DFT results

DFT-r2SCAN run on delafossite YCuO2 [R-3m] finished: unit-cell volume (hexagonal axes, 12 atoms) = 184.2 Å³, volume per atom = 15.35 Å³
MACE-MPA-0 (machine-learned potential) run on GaAlCO [P63mc] finished: unit-cell volume = 90.40 Å³, number of atoms in the cell = 8
DFT-r2SCAN run on RaBaTi2Se6 [Pmc21] finished: unit-cell volume (20 atoms) = 543.2 Å³, volume per atom = 27.16 Å³
DFT-PBEsol run on NbMoAl6 [Cmmm] finished: unit-cell volume = 243.8 Å³, number of formula units Z = 2, volume per atom = 15.24 Å³
DFT (LDA) run on Na2O [P42/mnm] finished: unit-cell volume (Z = 2) = 93.08 Å³
PET-MAD-S 1.6 (machine-learned potential) run on epsilon-ZrH2 [I4/mmm] (remark: doubtful: it relaxed to a cell whose proportions differ from the given one's by over 8%) finished: unit-cell volume = 56.60 Å³, number of atoms in the cell = 6
DFT-r2SCAN run on RbLa2CuS4 [Cmcm] finished: unit-cell volume = 849.3 Å³, number of formula units Z = 4
DFT-r2SCAN run on Pd2AuHg [P4/mmm] finished: unit-cell volume = 67.32 Å³, number of formula units Z = 1
vdW-DF2 run on Au2ZnSiS4 [Pmn21] finished: unit-cell volume = 379.0 Å³, number of formula units Z = 2, volume per atom = 23.69 Å³
DFT-r2SCAN run on Hg3CdSe2Te2 [R3m] finished: unit-cell volume (hexagonal axes, 24 atoms) = 776.1 Å³
DFT-PBE run on Ta6FeNi [Pm-3] finished: unit-cell volume (Z = 1) = 131.7 Å³
r2SCAN+D3(BJ) run on Pt3PdS8 [R-3m] finished: unit-cell volume (hexagonal axes, 36 atoms) = 706.0 Å³, volume per atom = 19.61 Å³